{"compound": "Ca2LaAgF8", "space_group": "I4/mmm", "method": "DFT-r2SCAN", "static dielectric constant": 8.3}
{"compound": "MgZr6In", "space_group": "P4/mmm", "method": "DFT-r2SCAN", "bulk modulus [GPa]": 90}
{"compound": "ScAgAl2", "space_group": "Pnma", "system": "(010) face", "method": "DFT-r2SCAN", "surface energy [J/m2]": 1.34}
{"compound": "ScPtCu2", "space_group": "I4/mmm", "method": "DFT-r2SCAN", "unscreened plasma energy of free electrons [eV]": 5.25, "least unscreened plasma energy over polarisations [eV]": 4.76, "lowest plasmon [eV]": 13.62, "sunlight absorbed by an opaque piece [%]": 49, "daylight through a 10 nm film [%]": 23, "width of hyperbolic range [eV]": 0.00}
{"compound": "Ba2CaSnTe4", "space_group": "P2/m", "method": "AM05", "remark": "doubtful", "electron effective mass [m_e]": 0.40}
{"compound": "amorphous As36Ga19Se45", "method": "r2SCAN+rVV10", "remark": "a learned potential made the glass; this method failed its lab check; its conductivities tend to be low", "Allen-Feldman thermal conductivity at 300 K [W/(m K)]": 0.178, "thermal diffusivity at 300 K [mm²/s]": 0.122}
{"compound": "VTl2F4", "space_group": "I4/mmm", "system": "under biaxial strain of -1% in the (110) plane", "method": "DFT-r2SCAN", "density of states within about 0.2 eV of the Fermi level [states/eV per atom]": 0.153, "spin polarisation near the Fermi level [%]": 83.24, "largest spin moment on one atom [μB]": 2.646, "energy relative to the unstrained cell [meV/atom]": 0.955, "mean in-plane stress, positive in tension [GPa]": -0.696}
{"compound": "Pm-3m HoRh(100) on Fm-3m TiC(100)", "method": "r2SCAN+rVV10", "work of separation [J/m²]": 3.19, "shortest distance across [Å]": 2.12, "contact potential [eV]": -0.43}